Calculated properties

| compound | space group | method | result |
|---|---|---|---|
| CoMn2Si3 | Pnma, #62 | DFT (r2SCAN) | volume of the conventional unit cell 299.3 Å³; number of formula units Z 4; volume per atom 12.47 Å³ |
| 4H-Ag | P63/mmc, #194 | CHGNet 0.3.0 (machine-learned potential) | unit cell volume (4 atoms) 71.95 Å³ |